{"formula": "Zr4CN3", "sg": "R-3m, #166", "xc": "DFT-r2SCAN", "shear modulus [GPa]": 166, "Young's modulus [GPa]": 408, "Poisson ratio": 0.23, "density [g/cm³]": 7.05, "hydrostatic bulk modulus [GPa]": 253, "universal anisotropy index": 0.13}